Computed values

| Compound | Space group | Method | Mean Cd–neighbor distance (5 nearest neighbors) [Å] |
|---|---|---|---|
| Cd1 O3 Sn1 | #11 | r²SCAN | 2.263 |